According to r2SCAN+U, the actinium cobalt niobium oxide Ac3Co2NbO9 (P2_1/c) has a unit cell volume of 804.0 Å³ and a number of atoms in the cell of 60. According to r2SCAN, Al2BGa2Sb5 (R3m) has a unit cell volume (hexagonal axes) of 810.0 Å³ and a number of formula units Z of 3. According to LDA, the mercury zinc telluride HgZn3Te4 (R3m) has a unit cell volume (hexagonal axes) of 694.0 Å³ and a number of formula units Z of 3. According to PBEsol, the strontium lanthanum scandium oxide SrLaScO4 (I4mm) has a unit cell volume of 201.2 Å³ and a number of atoms in the cell of 14. At the r2SCAN+D3(BJ) level, barium pyroarsenate (Imma) shows a unit cell volume of 571.9 Å³ and a number of atoms in the cell of 44. At the r2SCAN level, the scandium cobalt silicide Sc2Co3Si5 (C2/c) shows a unit cell volume (Z = 4) of 541.2 Å³ and a volume per atom of 13.53 Å³. According to r2SCAN, Ge4Pd9Rb3Si2 (Cmcm) has a unit cell volume (Z = 4) of 1374 Å³. At the r2SCAN level, rutile-type cobalt dioxide shows a unit cell volume of 51.12 Å³ and a number of formula units Z of 2. According to r2SCAN, Hf2Lu4Na3O12Rb (C2/m) has a unit cell volume (44 atoms) of 693.4 Å³. According to r2SCAN, ClF2Y (Cmcm) has a unit cell volume (Z = 4) of 251.8 Å³. At the HSE06 level, CdCu2SeSiTe3 (Cm) shows a unit cell volume of 429.0 Å³ and a number of atoms in the cell of 16. According to optB88-vdW, Ca2Cd3Se4Te (Cm) has a unit cell volume of 524.1 Å³ and a number of atoms in the cell of 20. At the PBE level, Nb2Se5 (I4/mmm) shows a unit cell volume of 563.7 Å³, a number of formula units Z of 2 and a volume per atom of 40.27 Å³. At the PBEsol level, Ni3Fe (R-3m) shows a unit cell volume (hexagonal axes) of 126.9 Å³ and a number of atoms in the cell of 12. According to r2SCAN+rVV10, In2(N2H6)F8·2H2O (P-1) has a unit cell volume of 220.3 Å³ and a number of formula units Z of 1. At the r2SCAN level, scheelite-type silver perrhenate shows a unit cell volume (Z = 4) of 333.6 Å³.